First-principles data

Calculations on CoW₄MoTa₆ in Imm2 with PET-OMat-S (machine-learned potential) yield a unit cell volume of 399.4 Å³, a number of formula units Z of 2 and a volume per atom of 16.64 Å³.
Calculations on AuScTe₃ in Cmc2₁ with HSE06+D3(BJ) yield a unit cell volume (20 atoms) of 518.2 Å³ and a volume per atom of 25.91 Å³.
Calculations on Sn₄Pt₃Co in R3m with PBEsol yield a unit cell volume (hexagonal axes) of 436.0 Å³, a number of formula units Z of 3 and a volume per atom of 18.17 Å³.
With r2SCAN+U, we obtain for V₃Sc₂Na₃O₁₂ in Ia3̄d a unit cell volume of 1989 Å³ and a number of atoms in the cell of 160.